GaPO$_4$ (I-4) by r²SCAN => bulk-to-shear modulus ratio 1.31, P-wave velocity V$_P$ 4.16 km/s, S-wave velocity V$_S$ 2.56 km/s, mean sound velocity v$_m$ 2.82 km/s, T$_D$ 342 K, minimum lattice contribution to the thermal conductivity 0.85 W m⁻¹ K⁻¹
Sc4Ru3Pt (R-3m) by r²SCAN (remark: metallic, and in good metals electrons carry most of the heat) => bulk-to-shear modulus ratio 2.25, P-wave velocity V$_P$ 5.38 km/s, S-wave velocity V$_S$ 2.84 km/s, mean sound velocity v$_m$ 3.18 km/s, T$_D$ 372 K, minimum lattice contribution to the thermal conductivity 0.95 W m⁻¹ K⁻¹
La$_2$CoPtC (P4/mmm) by r²SCAN (remark: metallic, and in good metals electrons carry most of the heat) => bulk-to-shear modulus ratio 2.66, P-wave velocity V$_P$ 4.14 km/s, S-wave velocity V$_S$ 2.07 km/s, mean sound velocity v$_m$ 2.32 km/s, T$_D$ 253 K, minimum lattice contribution to the thermal conductivity 0.62 W m⁻¹ K⁻¹
Sr2ZnWO6 (Fm-3m) by r²SCAN => bulk-to-shear modulus ratio 2.09, P-wave velocity V$_P$ 6.04 km/s, S-wave velocity V$_S$ 3.27 km/s, mean sound velocity v$_m$ 3.64 km/s, T$_D$ 467 K, minimum lattice contribution to the thermal conductivity 1.3 W m⁻¹ K⁻¹
Ni$_3$Ir (Pnma) by r²SCAN (remark: metallic, and in good metals electrons carry most of the heat) => bulk-to-shear modulus ratio 2.22, P-wave velocity V$_P$ 5.47 km/s, S-wave velocity V$_S$ 2.90 km/s, mean sound velocity v$_m$ 3.24 km/s, T$_D$ 426 K, minimum lattice contribution to the thermal conductivity 1.2 W m⁻¹ K⁻¹
Sc$_4$RhAg$_3$ (P4/mmm) by r²SCAN (remark: metallic, and in good metals electrons carry most of the heat) => bulk-to-shear modulus ratio 3.40, P-wave velocity V$_P$ 4.59 km/s, S-wave velocity V$_S$ 2.11 km/s, mean sound velocity v$_m$ 2.38 km/s, T$_D$ 265 K, minimum lattice contribution to the thermal conductivity 0.69 W m⁻¹ K⁻¹
La$_3$ZnAl$_2$ (P4/mmm) by r²SCAN (remark: metallic, and in good metals electrons carry most of the heat) => bulk-to-shear modulus ratio 1.78, P-wave velocity V$_P$ 3.98 km/s, S-wave velocity V$_S$ 2.26 km/s, mean sound velocity v$_m$ 2.51 km/s, T$_D$ 248 K, minimum lattice contribution to the thermal conductivity 0.52 W m⁻¹ K⁻¹
Zn$_2$VN$_3$ (Cmc2$_1$) by r²SCAN => bulk-to-shear modulus ratio 2.54, P-wave velocity V$_P$ 6.94 km/s, S-wave velocity V$_S$ 3.52 km/s, mean sound velocity v$_m$ 3.95 km/s, T$_D$ 522 K, minimum lattice contribution to the thermal conductivity 1.5 W m⁻¹ K⁻¹
Cu6OF11 (P1) by r²SCAN => bulk-to-shear modulus ratio 3.12, P-wave velocity V$_P$ 5.33 km/s, S-wave velocity V$_S$ 2.52 km/s, mean sound velocity v$_m$ 2.84 km/s, T$_D$ 379 K, minimum lattice contribution to the thermal conductivity 1.2 W m⁻¹ K⁻¹
Y$_3$Pd$_2$Cu (P2$_1$/m) by r²SCAN (remark: metallic, and in good metals electrons carry most of the heat) => bulk-to-shear modulus ratio 3.20, P-wave velocity V$_P$ 4.15 km/s, S-wave velocity V$_S$ 1.95 km/s, mean sound velocity v$_m$ 2.19 km/s, T$_D$ 233 K, minimum lattice contribution to the thermal conductivity 0.57 W m⁻¹ K⁻¹
manganosite (MnO) by r2SCAN+U => bulk-to-shear modulus ratio 2.37, P-wave velocity V$_P$ 6.85 km/s, S-wave velocity V$_S$ 3.56 km/s, mean sound velocity v$_m$ 3.98 km/s, T$_D$ 534 K, minimum lattice contribution to the thermal conductivity 1.6 W m⁻¹ K⁻¹; vs measured: longitudinal speed of sound 6.828 km/s (rock salt, 303 K, Hill average of single-crystal constants, resonance), transverse speed of sound 3.573 km/s (rock salt, single crystal, 296 K, Hill average from single-crystal constants, ultrasonic pulse), Debye temperature 534.5 K (rock salt, 296 K, from elastic constants, Hill average, pulse ultrasonics)
BaAg$_4$F$_{12}$ (Im-3m) by r²SCAN (remark: metallic, and in good metals electrons carry most of the heat) => bulk-to-shear modulus ratio 2.92, P-wave velocity V$_P$ 5.08 km/s, S-wave velocity V$_S$ 2.47 km/s, mean sound velocity v$_m$ 2.77 km/s, T$_D$ 318 K, minimum lattice contribution to the thermal conductivity 0.83 W m⁻¹ K⁻¹
Y$_3$Rh$_2$B$_2$N$_3$ (I4/mmm) by r²SCAN (remark: metallic, and in good metals electrons carry most of the heat) => bulk-to-shear modulus ratio 1.93, P-wave velocity V$_P$ 6.95 km/s, S-wave velocity V$_S$ 3.85 km/s, mean sound velocity v$_m$ 4.29 km/s, T$_D$ 541 K, minimum lattice contribution to the thermal conductivity 1.5 W m⁻¹ K⁻¹
CuFe$_2$(AsO$_4$)$_2$(OH)$_2$ (P-1) by r2SCAN+U => bulk-to-shear modulus ratio 1.58, P-wave velocity V$_P$ 5.48 km/s, S-wave velocity V$_S$ 3.21 km/s, mean sound velocity v$_m$ 3.56 km/s, T$_D$ 477 K, minimum lattice contribution to the thermal conductivity 1.3 W m⁻¹ K⁻¹
Sc3Fe7Ga2 (R-3m) by r²SCAN (remark: metallic, and in good metals electrons carry most of the heat) => bulk-to-shear modulus ratio 1.48, P-wave velocity V$_P$ 5.84 km/s, S-wave velocity V$_S$ 3.48 km/s, mean sound velocity v$_m$ 3.86 km/s, T$_D$ 469 K, minimum lattice contribution to the thermal conductivity 1.2 W m⁻¹ K⁻¹
CaTi(PO$_4$)$_2$ (P-3m1) by r²SCAN => bulk-to-shear modulus ratio 1.86, P-wave velocity V$_P$ 7.32 km/s, S-wave velocity V$_S$ 4.10 km/s, mean sound velocity v$_m$ 4.56 km/s, T$_D$ 589 K, minimum lattice contribution to the thermal conductivity 1.6 W m⁻¹ K⁻¹
BaCaAu$_2$Sn$_2$ (P-3m1) by r²SCAN (remark: metallic, and in good metals electrons carry most of the heat) => bulk-to-shear modulus ratio 1.68, P-wave velocity V$_P$ 3.47 km/s, S-wave velocity V$_S$ 2.00 km/s, mean sound velocity v$_m$ 2.22 km/s, T$_D$ 220 K, minimum lattice contribution to the thermal conductivity 0.46 W m⁻¹ K⁻¹
Ru$_4$O$_3$F$_9$ (P1) by r²SCAN => bulk-to-shear modulus ratio 1.31, P-wave velocity V$_P$ 4.63 km/s, S-wave velocity V$_S$ 2.84 km/s, mean sound velocity v$_m$ 3.14 km/s, T$_D$ 407 K, minimum lattice contribution to the thermal conductivity 1.1 W m⁻¹ K⁻¹
PdAuF$_4$ (C2/c) by r²SCAN (remark: metallic, and in good metals electrons carry most of the heat) => bulk-to-shear modulus ratio 2.50, P-wave velocity V$_P$ 2.86 km/s, S-wave velocity V$_S$ 1.46 km/s, mean sound velocity v$_m$ 1.63 km/s, T$_D$ 193 K, minimum lattice contribution to the thermal conductivity 0.51 W m⁻¹ K⁻¹
Sc$_5$TeSe$_4$ (Immm) by r²SCAN (remark: metallic, and in good metals electrons carry most of the heat) => bulk-to-shear modulus ratio 2.00, P-wave velocity V$_P$ 5.15 km/s, S-wave velocity V$_S$ 2.82 km/s, mean sound velocity v$_m$ 3.15 km/s, T$_D$ 337 K, minimum lattice contribution to the thermal conductivity 0.78 W m⁻¹ K⁻¹
Ca$_2$Ir$_2$Sn (Immm) by r²SCAN (remark: metallic, and in good metals electrons carry most of the heat) => bulk-to-shear modulus ratio 2.29, P-wave velocity V$_P$ 4.15 km/s, S-wave velocity V$_S$ 2.18 km/s, mean sound velocity v$_m$ 2.44 km/s, T$_D$ 258 K, minimum lattice contribution to the thermal conductivity 0.60 W m⁻¹ K⁻¹
GdCu2 (Imma) by r²SCAN (remark: metallic, and in good metals electrons carry most of the heat) => bulk-to-shear modulus ratio 4.08, P-wave velocity V$_P$ 3.56 km/s, S-wave velocity V$_S$ 1.53 km/s, mean sound velocity v$_m$ 1.73 km/s, T$_D$ 197 K, minimum lattice contribution to the thermal conductivity 0.54 W m⁻¹ K⁻¹; vs measured: Debye temperature 198 K (polycrystal, calorimetric)
Sm5Ru19P12 (P-62m) by r²SCAN (remark: metallic, and in good metals electrons carry most of the heat) => bulk-to-shear modulus ratio 2.27, P-wave velocity V$_P$ 6.10 km/s, S-wave velocity V$_S$ 3.21 km/s, mean sound velocity v$_m$ 3.59 km/s, T$_D$ 433 K, minimum lattice contribution to the thermal conductivity 1.1 W m⁻¹ K⁻¹
Ca$_2$Rh$_4$Sn$_3$Ge (P-4m2) by r²SCAN (remark: metallic, and in good metals electrons carry most of the heat) => bulk-to-shear modulus ratio 4.55, P-wave velocity V$_P$ 4.35 km/s, S-wave velocity V$_S$ 1.80 km/s, mean sound velocity v$_m$ 2.03 km/s, T$_D$ 221 K, minimum lattice contribution to the thermal conductivity 0.59 W m⁻¹ K⁻¹